{"compound": "ordered GeTe0.5Se0.5", "space_group": "No. 160", "method": "r2SCAN+rVV10", "cell volume per atom [A^3/atom]": 26.8}
{"compound": "Ba2SrWSe6", "space_group": "C2/m", "method": "r2SCAN meta-GGA", "cell volume per atom [A^3/atom]": 30.5}
{"compound": "In5LiS4Se4", "space_group": "No. 216", "method": "r2SCAN+rVV10", "cell volume per atom [A^3/atom]": 23.7}
{"compound": "AlMn2", "space_group": "No. 139", "method": "r2SCAN meta-GGA", "cell volume per atom [A^3/atom]": 11.3}
{"compound": "BiNi2Te", "space_group": "No. 187", "method": "r2SCAN+rVV10", "cell volume per atom [A^3/atom]": 18.4}
{"compound": "Pd6Pt2Ag", "space_group": "Immm", "method": "SevenNet-l3i5 (machine-learned potential)", "cell volume per atom [A^3/atom]": 15.8}
{"compound": "Cr2O11Ta2", "space_group": "No. 166", "method": "r2SCAN+rVV10", "cell volume per atom [A^3/atom]": 14.0}
{"compound": "FeSiTc2", "space_group": "No. 225", "method": "r2SCAN meta-GGA", "cell volume per atom [A^3/atom]": 12.8}